Calculated properties

According to DFT (r2SCAN), monoclinic lithium rhodate(IV) (Li2RhO3) (#12) has a volumetric mass density of 5.15 g/cm^3, a formation energy ΔEcp relative to the most competing phases of -10 meV per atom, an atomization energy per atom of 4.44 eV/atom and a DOS(EF) of 0.35 per eV per atom.

At the DFT (r2SCAN) level, scheelite-type strontium chromate(VI) shows a volumetric mass density of 4.08 g/cm^3, a formation energy ΔEcp relative to the most competing phases of 14 meV per atom and an atomization energy per atom of 5.31 eV/atom. Experimentally, SrCrO4 (monoclinic, P21/c) has a density of 3.895 g/cm³ (288 K).

At the DFT (r2SCAN) level, spinel nickel orthogermanate shows a volumetric mass density of 6.07 g/cm^3, a formation energy ΔEcp relative to the most competing phases of -47 meV per atom and an atomization energy per atom of 5.01 eV/atom.

According to DFT (r2SCAN), Ca3Rh2Sn7 (Cmmm) has a volumetric mass density of 6.37 g/cm^3.

According to r2SCAN+U, orthorhombic magnesium zinc molybdenum oxide (MgZnMoO4) (#74) has a volumetric mass density of 5.31 g/cm^3.

According to DFT (PBEsol), cubic sodium tetrathiotantalate (Na3TaS4) (#215) has a volumetric mass density of 1.931 g/cm^3, an average nearest-neighbor distance of 2.482 angstrom, a lattice parameter a of 6.877 angstrom and a mean distance between the sodium site and the 4 closest atoms of 2.823 angstrom.

At the r2SCAN+rVV10 level, monoclinic AlGe5Bi2 (#6) shows a volumetric mass density of 6.57 g/cm^3, a formation energy ΔEcp relative to the most competing phases of 51 meV per atom, an atomization energy per atom of 3.59 eV/atom and a DOS(EF) of 0.11 per eV per atom.

At the DFT (r2SCAN) level, rhombohedral Al2LiO3F (#166) shows a volumetric mass density of 3.30 g/cm^3 and an atomization energy per atom of 5.74 eV/atom.

According to DFT (r2SCAN), monoclinic Mg-Rh-Bi compound Mg4RhBi (#15) has a volumetric mass density of 4.62 g/cm^3.

At the DFT (r2SCAN) level, Pb2Al3O6 (C2/c) shows a volumetric mass density of 6.56 g/cm^3, a formation energy ΔEcp relative to the most competing phases of 144 meV per atom, an atomization energy per atom of 5.49 eV/atom and a DOS(EF) of 0.13 per eV per atom.

At the DFT (r2SCAN) level, monoclinic rubidium thallium mercury sulfide (RbTlHgS2) (#13) shows a volumetric mass density of 5.404 g/cm^3, an average nearest-neighbor distance of 2.654 angstrom, a lattice parameter a of 7.285 angstrom, a cell parameter along the b axis of 5.736 angstrom, a c-axis lattice parameter of 8.156 angstrom and a β (conventional cell) of 90.64 degrees.

According to DFT (r2SCAN), monoclinic Sc-Ta compound ScTa3 (#6) has a volumetric mass density of 12.66 g/cm^3, a formation energy ΔEcp relative to the most competing phases of 180 meV per atom, an atomization energy per atom of 6.80 eV/atom and a DOS(EF) of 1.01 per eV per atom.